Compound; Space group; System; Theory; Result
Ti6Sr2O13(1 0 0); No. 12; terminated by Sr over O, from the bulk band edges; HSE06; surface ionization energy 3.97 eV
Mo3MgS4(0 1 0); No. 2; terminated by S over S and Mg, from the bulk band edges; HSE06; surface ionization energy 5.18 eV
Ni3O4(1 1 1); No. 65; terminated by O over O and 2 Ni, from the bulk band edges; HSE06; surface ionization energy 7.35 eV
ZrS2; -; Se substituting for S in a sheet, 5.56% Se; r²SCAN+rVV10; ionization energy 6.74 eV